Calculated properties

HfPtAl in No. 189
functional: DFT-PBEsol
unit cell volume: 154.7 Å³
number of formula units Z: 3

K$_2$Hg(SO$_3$)$_2$ in No. 166
functional: DFT-r2SCAN
unit cell volume (hexagonal axes): 775.2 Å³
number of atoms in the cell: 33
volume per atom: 23.49 Å³

La$_2$Rh$_3$IrAs$_4$ in No. 115
functional: DFT-r2SCAN
unit cell volume (10 atoms): 185.9 Å³

Na$_3$VO$_4$ in No. 161
functional: DFT-r2SCAN
unit cell volume (hexagonal axes, Z = 6): 666.2 Å³

Al$_2$GaSb$_2$As in No. 156
functional: DFT-PBEsol
unit cell volume (6 atoms): 161.9 Å³

ScSeS in No. 2
functional: DFT-r2SCAN
unit cell volume (Z = 2): 128.8 Å³

SrSiN$_2$ in No. 129
functional: optB88-vdW
unit cell volume (Z = 2): 103.6 Å³

PtNiAu2 in P2/m
functional: DFT-PBEsol
unit cell volume: 179.3 Å³
number of formula units Z: 3
volume per atom: 14.94 Å³

Mg$_8$Pt$_4$Pd$_2$LiZn in No. 10
functional: DFT-PBEsol
unit cell volume: 251.6 Å³
number of formula units Z: 1

MgZnSnO$_4$ in No. 74
functional: DFT-r2SCAN
unit cell volume (28 atoms): 320.9 Å³
volume per atom: 11.46 Å³

VBO$_4$ in No. 82
functional: r2SCAN+rVV10
unit cell volume: 159.1 Å³
number of formula units Z: 2
volume per atom: 13.26 Å³

Ga$_4$Al$_2$N$_3$As$_3$ in No. 156
functional: PET-MAD-S 1.6 (machine-learned potential)
unit cell volume: 195.4 Å³
number of atoms in the cell: 12

HfTiLi in No. 129
functional: MS-PBEl
unit cell volume: 118.0 Å³
number of atoms in the cell: 6

Ga$_3$AlAs$_4$ in No. 115
functional: DFT-PBEsol
unit cell volume: 182.0 Å³
number of atoms in the cell: 8
volume per atom: 22.74 Å³

Pb$_3$Si$_3$Ge$_2$ in No. 25
functional: DFT-PBEsol
unit cell volume (8 atoms): 219.9 Å³

Ag$_2$MgSnS$_4$ in No. 111
functional: DFT-r2SCAN
unit cell volume: 190.9 Å³
number of atoms in the cell: 8